Simulation summary

Lu₃MnPd₈Sn₄ (space group Pm3̄m, cubic) by r2SCAN => unit cell volume (Z = 1) 288.0 Å³
marcasite-type OsSb₂ by rev-vdW-DF2 => unit cell volume (6 atoms) 130.9 Å³
Ca₃Be₂Cu₂As₄ (space group P3̄m1, trigonal) by HSE06 => unit cell volume 211.6 Å³, number of atoms in the cell 11
Sr₁₅LaCr₁₅PaO₆₄ (space group P4̄, tetragonal) by r2SCAN => unit cell volume (96 atoms) 1344 Å³
HfSiO4 (space group Cmmm) by PET-OMat-S (machine-learned potential) => unit cell volume (12 atoms) 124.1 Å³
YMn2Si2 (space group I4/mmm) by mBEEF (remark: doubtful) => unit cell volume (Z = 2) 155.9 Å³
Ta₃Ga (space group Pm3̄n, cubic) by MACE-MPA-0 (machine-learned potential) => unit cell volume 133.7 Å³, number of atoms in the cell 8
Al6P2As3Sb (space group Cm) by r2SCAN => unit cell volume (24 atoms) 553.0 Å³
Hf3ZrO8 (space group Pmm2) by MACE-MPA-0 (machine-learned potential) => unit cell volume (12 atoms) 136.8 Å³, volume per atom 11.40 Å³
HfZrCl₈ (space group P2, monoclinic) by PBE+D3(BJ) => unit cell volume 274.1 Å³, number of atoms in the cell 10, volume per atom 27.41 Å³
Mg2Pt (space group Fddd) by PBE => unit cell volume (Z = 16) 919.7 Å³
LaNi₂Rh₂Si (space group Cmmm, orthorhombic) by r2SCAN => unit cell volume (Z = 2) 184.3 Å³
PbC4O4 (space group C2/m) by r2SCAN => unit cell volume 267.7 Å³, number of atoms in the cell 18
InGaPAs (space group P3m1, trigonal) by PET-OMat-S (machine-learned potential) => unit cell volume (4 atoms) 100.8 Å³, volume per atom 25.19 Å³
PbGe3 (space group R3m) by PBEsol => unit cell volume (hexagonal axes, Z = 6) 650.7 Å³
SrGdZn₂Ga₂ (space group P3̄m1, trigonal) by r2SCAN => unit cell volume 135.5 Å³, number of formula units Z 1
InAl₅As₃P₃ (space group P3m1, trigonal) by r2SCAN-L => unit cell volume (12 atoms) 268.8 Å³
Mg2TaO3 (space group C2/m) by MACE-MPA-0 (machine-learned potential) => unit cell volume (Z = 2) 123.4 Å³, volume per atom 10.28 Å³
PtCu2Au7AlO2 (space group P3m1) by r2SCAN+rVV10 => unit cell volume 187.3 Å³, number of atoms in the cell 13, volume per atom 14.41 Å³
Ga₂SiO₅ (space group Pnnm, orthorhombic) by r2SCAN => unit cell volume 372.2 Å³, number of formula units Z 4
Sc2NiC4 (space group Ibam) by r2SCAN => unit cell volume (28 atoms) 312.6 Å³
Ti₄Ir (space group I4/m, tetragonal) by HSE06 => unit cell volume 159.4 Å³, number of formula units Z 2, volume per atom 15.94 Å³
MgCePt2P2 (space group P-3m1) by r2SCAN+rVV10 => unit cell volume (Z = 1) 106.9 Å³, volume per atom 17.82 Å³
Ti₅O₂ (space group C2/c, monoclinic) by r2SCAN => unit cell volume 362.3 Å³, number of atoms in the cell 28, volume per atom 12.94 Å³
K2TiF6 (space group P-3m1) by PBEsol => unit cell volume (9 atoms) 131.1 Å³
W2TaSnS8 (space group P-6m2) by rev-vdW-DF2 => unit cell volume (12 atoms) 232.1 Å³, volume per atom 19.34 Å³
AuPdSn (space group P4/nmm, tetragonal) by r2SCAN+SOC => unit cell volume 113.0 Å³, number of formula units Z 2, volume per atom 18.83 Å³
ScAl₄N₅ (space group I4̄m2, tetragonal) by PBEsol => unit cell volume 223.5 Å³, number of formula units Z 2
SD-Li₂PO₂N by r2SCAN => unit cell volume (Z = 4) 228.2 Å³
Se (space group C2/m) by r2SCAN+D3(BJ) => unit cell volume 463.9 Å³, number of atoms in the cell 16
Ni₂GeSi (space group P2₁/m, monoclinic) by PBE => unit cell volume 103.8 Å³, number of formula units Z 2
Ca₄Mg (space group I4/m, tetragonal) by r2SCAN => unit cell volume 386.7 Å³, number of formula units Z 2